DFT results

monoclinic CaInSn₂Te₄ [P2/m, monoclinic] was studied in r2SCAN+rVV10 (remark: metallic, and in good metals electrons carry most of the heat), where its Pugh's ratio B/G equals 2.17, its longitudinal sound velocity equals 3.50 km/s, its sound velocity vT (shear mode) equals 1.87 km/s, its average speed of sound equals 2.09 km/s, its Debye temperature θD equals 197 K and its minimum lattice thermal conductivity equals 0.40 W/mK.